Computed values

crystal & space group & system & method & remark & surface electron affinity (semilocal DFT) [eV] & surface semilocal IP [eV] \\
\hline
(10-14)-oriented rhombohedral Sr4YBi2AlO12 surface & R-3 & - & r2SCAN+rVV10 & from the mean of two faces 1.2 eV apart & 3.01 & 5.20 \\
(100)-oriented orthorhombic LaScO3 surface & - & - & r2SCAN+rVV10 & - & 1.77 & 6.27 \\
(001)-oriented scheelite-type CaMoO4 surface & I41/a & - & r2SCAN+rVV10 & - & 4.00 & 7.78 \\
(100)-oriented triclinic Cs2PtTe2S surface & P1 & - & r2SCAN+rVV10 & - & 2.02 & 3.29 \\
NaBiTiO4 & Pbcm & (100) surface & r2SCAN+rVV10 & - & 2.40 & 4.95 \\
(110)-oriented half-Heusler ScNiBi surface & - & - & r2SCAN+rVV10 & - & 3.65 & 3.90 \\
monoclinic Cu2SiS3 & Cc & (010) surface & r2SCAN+rVV10 & - & 3.72 & 5.37 \\
(001)-oriented tetragonal RbAlF4 surface & P4/mbm & - & r2SCAN+rVV10 & - & -1.98 & 6.24 \\